Q: What does r²SCAN+rVV10 give for R-3m Bi(01-12) on Pn-3m Ag2O(110)?
A: The shortest film–substrate distance is 2.37 Å and the interface dipole potential step ΔV is -0.22 eV.